AlCuHg$_{2}$Te$_{4}$ (I$\bar{4}$2m, tetragonal) by PBEsol → volume 30 Å³ per atom
AuCo2Sn2 (Pmma) by PBEsol → volume 16 Å³ per atom
F$_{6}$InTi (P$\bar{1}$, triclinic) by r2SCAN+U → volume 14 Å³ per atom
manganese(II) chloride (MnCl$_{2}$) (P$\bar{3}$m1, trigonal) by r2SCAN+U+rVV10 → volume 23 Å³ per atom
ZrTiO4 (P-421m), -1% uniaxial strain along [001] by rigid-ion Morse (force field) → volume 12 Å³ per atom
Al$_{4}$IrRh$_{3}$ (P4/mmm, tetragonal), pressure: 2.5 GPa by TM → volume 13 Å³ per atom
Ge$_{4}$MnNi$_{3}$Sc$_{2}$ (P$\bar{4}$m2, tetragonal) by MACE-MPA-0 (machine-learned potential) → volume 15 Å³ per atom
CdMg2S2Se (R3m), at 2 GPa by HSE06 → volume 24 Å³ per atom